We ran r2SCAN on AuPd₁₂Sn₃ in P4/mmm (+2% axial strain in the [001] direction) and found that its volume per atom is 16.0 A^3/atom.
When MnCo3Ga4 in P4/mmm is calculated with PET-OMat-S (machine-learned potential), the volume per atom is 12.3 A^3/atom.